At the r2SCAN+U level, MgBeTi2V2O8 in C2221 shows a decomposition energy (negative if stable) of 53 meV atom⁻¹.
At the DFT-r2SCAN level, monoclinic CaCu3Si2 in C2/m shows a Cu 3d electron count per atom (filled states) of 9.7, a barycentre of the filled part of the Cu 3d band referenced to the Fermi energy of -3.56 eV, a Si 3p electron count per atom (filled states) of 3.6 and a barycentre of the filled part of the Si 3p band referenced to the Fermi energy of -3.22 eV.
At the DFT (LDA) level, orthorhombic LuTi2Al3Ga in Fmm2 (remark: doubtful: it includes the strain energy of another functional's geometry) shows a ΔH_mix relative to LuTi2Ga4 (I4/mmm) and LuTi2Al4 (I4/mmm) of -4.314 meV atom⁻¹.
At the DFT-HSE06 level, monoclinic CsRbMoO4 in P21/m shows a calculated Eg^dir of 6.13 eV and a calculated Eg^SOC of 6.12 eV.